Calculated properties

When CsCaDyCl₆ [P312] is calculated with r²SCAN+rVV10, the volume of the conventional unit cell (Z = 1) is 315.9 Å³.

When monoclinic GeO₂ is calculated with HSE, the unit cell volume is 164.6 Å³, the number of atoms in the cell is 18 and the volume per atom is 9.142 Å³.

When CsGaTiO₄ [Cm] is calculated with r²SCAN, the unit-cell volume is 529.5 Å³, the number of formula units Z is 4 and the volume per atom is 18.91 Å³.

We ran r²SCAN+rVV10 on ScInS₃ [R-3] and found that its volume of the conventional unit cell (hexagonal axes) is 644.1 Å³ and its number of atoms in the cell is 30.

We ran MEAM (force field) on Ni₅Cu₇ [P3m1] and found that its volume of the unit cell is 137.1 Å³ and its number of formula units Z is 1.

When WO₃(N₂O₄) [P-1] is calculated with r²SCAN+rVV10, the volume of the conventional unit cell is 1046 Å³ and the number of formula units Z is 8.

When AgIn₂BiSe₂ [I-4m2] is calculated with HSE, the volume of the unit cell (12 atoms) is 378.1 Å³.

When CuSn2ZnO4 [P4mm] is calculated with rVV10, the unit cell volume (Z = 1) is 122.8 Å³.

We ran r²SCAN on BaMn4O8 [I4/m] and found that its unit-cell volume (26 atoms) is 283.7 Å³.

When MnCl₂ [P4₂/mnm] is calculated with r²SCAN+U+rVV10, the unit cell volume (Z = 2) is 134.5 Å³.

We ran PET-OMat-S (machine-learned potential) on cubic Ag₂WO₄ and found that its volume of the conventional unit cell is 862.9 Å³ and its number of formula units Z is 8.

When Lu₅Se₄P [I4/mmm] is calculated with GGA-PBEsol, the unit cell volume (Z = 2) is 424.3 Å³.

We ran r²SCAN on Mg₂IrAu [P4/mmm] and found that its unit cell volume (Z = 1) is 63.16 Å³.

When MnPd6Sb [P4/mmm] is calculated with GGA-PBEsol, the unit-cell volume (8 atoms) is 120.6 Å³.

When ReMoO₆ [P42₁2] is calculated with GGA-PBE, the volume of the unit cell (Z = 2) is 216.8 Å³ and the volume per atom is 13.55 Å³.

When W2NbCN2 [Pm] is calculated with rVV10, the unit cell volume (6 atoms) is 69.31 Å³.

We ran r²SCAN on La₄Pb₃ [I-43d] and found that its cell volume V is 978.9 Å³, its number of formula units Z is 4 and its volume per atom is 34.96 Å³.

We ran revPBE on Sn₂SSe [P4/mmm] and found that its unit cell volume is 108.1 Å³ and its number of formula units Z is 1.

We ran r²SCAN on YCuTh₂O₅Se [P4/nmm] and found that its cell volume is 307.6 Å³ and its number of atoms in the cell is 20.

When Pd₃Pt₃Ga₂Si [P-62m] is calculated with GGA-PBE, the conventional cell volume is 137.3 Å³ and the number of atoms in the cell is 9.

We ran r²SCAN+rVV10 on ε-MoO₃ and found that its cell volume (Z = 2) is 98.79 Å³ and its volume per atom is 12.35 Å³.

We ran GGA-PBEsol on ZrAu₂Ga [Fm-3m] and found that its conventional cell volume (16 atoms) is 284.2 Å³.

When BaSr₂Sn₃O₉ [P4/mmm] is calculated with SevenNet-0 (machine-learned potential), the cell volume V is 212.5 Å³ and the number of formula units Z is 1.

We ran r²SCANh on Sn₂₄Ge₇O₃₇(SO₃) [P1] and found that its volume of the unit cell is 1210 Å³ and its number of formula units Z is 1.

We ran r²SCAN on Nb2B [P42/mnm] and found that its unit cell volume (6 atoms) is 91.86 Å³.

We ran GGA-PBE on B1 RbF and found that its unit cell volume (Z = 4) is 189.4 Å³ and its volume per atom is 23.68 Å³.

When V4O9 [Cm] is calculated with r²SCAN, the conventional cell volume is 272.2 Å³ and the number of atoms in the cell is 26.

When Mg₃As₂ [Ia-3] is calculated with r²SCAN+rVV10, the unit cell volume is 1875 Å³ and the number of atoms in the cell is 80.

We ran GGA-PBE on alpha-Al₂O₃ [R-3c] and found that its volume of the conventional unit cell (hexagonal axes, 30 atoms) is 262.2 Å³.

We ran SCAN+rVV10 on RbIn₂TlSe₄ [P-6m2] and found that its unit cell volume is 220.0 Å³, its number of atoms in the cell is 8 and its volume per atom is 27.49 Å³.

When SiSb [P6₃/mmc] is calculated with GGA-PBEsol, the volume of the unit cell (Z = 2) is 104.8 Å³.

We ran GGA-PBEsol on Cs₂Rb₂I₃Br [Cm] and found that its cell volume (16 atoms) is 791.9 Å³ and its volume per atom is 49.49 Å³.